DFT results

Compound & Symmetry & System & Theory & Isotropic part of the mean tensile surface stress [N/m] \\
\hline
YNiO$_{3}$(0 1 0) & Pnma & outermost layer half a plane of O, subsurface Ni and, on the other side, outermost layer half a plane of O, subsurface YO & r²SCAN & 0.7 \\
Y$_{3}$ZrO$_{6}$(01-12) & R-3 & outermost layer O (out of YO$_{2}$), subsurface Y, O, Y (out of YO) and 2 O and, on the other side, outermost layer O (out of YO), subsurface YO (out of YO$_{2}$) and YO$_{2}$ & r²SCAN & 1.0 \\